Computed values

At the HSE06 with spin–orbit coupling level, electrons in YNbO4 (space group P2/c) shows a Seebeck coefficient S at T = 600 K and doping concentration 1e+18 cm⁻³ of -735 μV/K, a Seebeck coefficient S at T = 600 K and doping concentration 1e+19 cm⁻³ of -537 μV/K, a Seebeck coefficient S at T = 600 K and doping concentration 1e+20 cm⁻³ of -340 μV/K and a Seebeck coefficient S at T = 600 K and doping concentration 1e+21 cm⁻³ of -155 μV/K.
At the r2SCAN with spin–orbit coupling level, n-type conduction in o-MgB₁₂C₂ shows a Seebeck coefficient S at T = 600 K and doping concentration 1e+18 cm⁻³ of -650 μV/K, a Seebeck coefficient S at T = 600 K and doping concentration 1e+19 cm⁻³ of -452 μV/K, a Seebeck coefficient S at T = 600 K and doping concentration 1e+20 cm⁻³ of -259 μV/K and a Seebeck coefficient S at T = 600 K and doping concentration 1e+21 cm⁻³ of -87 μV/K.
According to r2SCAN with spin–orbit coupling, mobile holes (h⁺) in AgCuS (space group Cmcm) (remark: The undoped crystal's own electrons and holes change the coefficient by 10 μV/K or more up to 10¹⁹ per cm³ at 600 K and up to 10²⁰ at 900 K, and the second set's often at heavier doping and lower temperature too. Those values, of which some even have their sign reversed, hang on the gap, and on giving electrons and holes the same relaxation time. r2SCAN usually makes a gap too narrow. HSE06 gives these bands a gap of 1.04 eV) has a Seebeck coefficient S at T = 600 K and doping concentration 1e+19 cm⁻³ of 337 μV/K, a Seebeck coefficient S at T = 600 K and doping concentration 1e+20 cm⁻³ of 183 μV/K and a Seebeck coefficient S at T = 600 K and doping concentration 1e+21 cm⁻³ of 88 μV/K.